DFT results

Formula; Space group; Method; Remark; Result
Mn5Ge3B; P63/mcm; r²SCAN; -; "energy above hull (E_hull) 60 meV per atom; cohesive energy 3.96 eV atom⁻¹; N(E_F) 0.34 per eV per atom; band-structure Sommerfeld coefficient γ_band 7.11 mJ/(mol K²); crystal density 7.49 g/cc"
OZr3; P6_322; r²SCAN; -; "vibrational entropy S_vib at T = 50 K 7.6 J/(mol K); vibrational entropy S_vib at T = 100 K 31.6 J/(mol K); vibrational entropy S_vib at T = 200 K 77.2 J/(mol K); vibrational entropy S_vib at T = 298 K 110.8 J/(mol K); vibrational entropy S_vib at T = 600 K 176.4 J/(mol K); vibrational entropy S_vib at T = 1000 K 226.4 J/(mol K)"
La3Pt8Ge3; C2/m; r²SCAN; -; "energy above hull (E_hull) 44 meV per atom; cohesive energy 5.92 eV atom⁻¹; N(E_F) 0.40 per eV per atom; band-structure Sommerfeld coefficient γ_band 13.2 mJ/(mol K²); crystal density 13.34 g/cc; E_form (SOC) -0.962 eV atom⁻¹"
AlCu2MgTe4; I-42m; r²SCAN+rVV10; -; "energy above hull (E_hull) 46 meV per atom; cohesive energy 3.41 eV atom⁻¹; N(E_F) 0.62 per eV per atom; band-structure Sommerfeld coefficient γ_band 11.76 mJ/(mol K²); crystal density 5.11 g/cc; E_form (SOC) -0.427 eV atom⁻¹"
WMo3; Cmmm; PBEsol+DMFT; -; γ 5.540 mJ/(mol K²)
Hf4O4Ti3Zr; Cm; PBEsol+DMFT; -; γ 9.00 mJ/(mol K²)
Al4Ni3Rh; P4/mmm; r²SCAN; -; "energy above hull (E_hull) 12 meV per atom; cohesive energy 5.01 eV atom⁻¹; N(E_F) 0.33 per eV per atom; band-structure Sommerfeld coefficient γ_band 6.24 mJ/(mol K²); crystal density 6.62 g/cc"
C6Ca3FeMg2O18; P-1; r²SCAN+U; -; "vibrational entropy S_vib at T = 50 K 24 J/(mol K); vibrational entropy S_vib at T = 100 K 114 J/(mol K); vibrational entropy S_vib at T = 200 K 312 J/(mol K); vibrational entropy S_vib at T = 298 K 480 J/(mol K); vibrational entropy S_vib at T = 600 K 861 J/(mol K); vibrational entropy S_vib at T = 1000 K 1194 J/(mol K)"
amorphous H48Si30C17N5 at 2.214 g/cm³; -; r²SCAN+rVV10; a learned potential made the glass; "phonon entropy at room temperature 0.985 k_B per atom; ZPVE 170 meV per atom"
InIr2Nb2; P4/mbm; PBEsol+DMFT; -; γ 6.705 mJ/(mol K²)
Mg4IrAg2; R-3m; r²SCAN; -; "energy above hull (E_hull) 73 meV per atom; cohesive energy 3.02 eV atom⁻¹; N(E_F) 0.42 per eV per atom; band-structure Sommerfeld coefficient γ_band 6.86 mJ/(mol K²); crystal density 6.41 g/cc; E_form (SOC) -0.200 eV atom⁻¹"
C2MnSc2; C2/m; PBEsol+DMFT; -; γ 6.320 mJ/(mol K²)